Computed values

Compound	Space group	Functional	Phonon entropy at 50 K [J/(mol K)]	Phonon entropy at 100 K [J/(mol K)]	Phonon entropy at 200 K [J/(mol K)]	Phonon entropy at 298 K [J/(mol K)]	Phonon entropy at 600 K [J/(mol K)]	Phonon entropy at 1000 K [J/(mol K)]	expt.
cubic NaDyPd6O8	Pm-3, #200	r²SCAN	21	88	227	344	589	784	-
Nb2C	Pnma	r²SCAN	2.1	13.5	39.3	60.6	106.2	142.8	Nb2C (Co2N type): standard entropy 15.3 cal/(mol K) (298 K)
monoclinic MnVP2O7	C2, #5	r²SCAN+U	11	45	118	183	330	458	-
monoclinic ordered BeSnAs0.5P1.5	C2, #5	r²SCAN	8.4	27.6	65.2	96.0	158.8	208.0	-